Calculated properties

Crystal, Method, Remark, DC dielectric constant
"glassy Si-Al-O-N (cation ratio Si:Al = 64:36, N/(N+O) = 0.42)", DFT-r2SCAN, a learned potential made the glass, 7.821
amorphous Ge19Se81, DFT-r2SCAN, a learned potential made the glass, 7.709
amorphous Ge33Ga17Se50, DFT-r2SCAN, a learned potential made the glass, 18.537
"glassy Si-Ba-Zr-O-N (cation ratio Si:Ba:Zr = 54:23:23, N/(N+O) = 0.4)", DFT-r2SCAN, a learned potential made the glass, 12.762
"glassy Si:H (48 at.% H, density 2.115 g/cm³)", DFT-r2SCAN, a learned potential made the glass, 11.2
glassy SiYOx (Si:Y = 77:23), DFT-r2SCAN, a learned potential made the glass, 6.415
glassy Al0.47Hf0.37Si0.16Ox, DFT-r2SCAN, a learned potential made the glass, 11.624
glassy Si0.63Zn0.25Al0.12Ox, DFT-r2SCAN, a learned potential made the glass, 5.92